Simulation summary

| Formula | Symmetry | Method | Magnetic moment per atom [μ_B/atom] |
|---|---|---|---|
| InOCl | Pmmn | rev-vdW-DF2 | 0.00 |
| KHfTiN3 (potassium hafnium titanium nitride) | Cmcm | HSE06 hybrid DFT | 0.00 |